Computed values

hexagonal Sn$_{6}$V$_{6}$Nb in P6/mmm was studied in DFT (r2SCAN), where its ⟨q$_{Bader}$⟩(Nb) equals 0.78 e, its ⟨q$_{Bader}$⟩(V) equals 0.57 e and its ⟨q$_{Bader}$⟩(Sn) equals -0.70 e.
tetragonal Ga$_{3}$Pd$_{4}$Ca$_{2}$Ge in P$\bar{4}$m2 was studied in DFT (r2SCAN), where its electric field gradient V$_{zz}$ at Ca equals 0.88 ×10²¹ V/m², its electric field gradient asymmetry η at the calcium nucleus equals 0.46, its size of the Ca NMR quadrupolar coupling C$_{Q}$ equals 0.867 MHz, its highest-frequency Ca NQR line equals 0.182 MHz, its electric field gradient V$_{zz}$ at Ge equals -6.72 ×10²¹ V/m² and its electric field gradient asymmetry η at the germanium nucleus equals 0.00.